| Compound | Symmetry | System | Theory | Remark | Result |
|---|---|---|---|---|---|
| TaNbW | Fmm2, No. 42 | - | r2SCAN | - | avg. Bader charge (Ta) 0.18 e; avg. Bader charge (Nb) 0.31 e; avg. Bader charge (W) -0.49 e |
| ZrPtPd₂ | P4/mmm, No. 123 | - | PBEsol | doubtful: the average over energy may be far from the value at the Fermi level itself, and can even change the other way | DOS near EF (about ±0.4 eV) 0.464 states/eV per atom |
| CsH₂I | Pmmn, No. 59 | +2.4% biaxial strain in the (001) plane | PBEsol | - | softest optical mode frequency at q = 0 (negative if unstable) -119.9 1/cm; mean electronic dielectric constant ε∞ 2.883; static refractive index n(0) averaged over directions 1.698 |
| a-Si₂₁.₆Mg₁₄.₇Al₂.₃O₆₁.₄ | - | - | r2SCAN+rVV10 | a learned potential made the glass | density d 2.73 g cm⁻³ |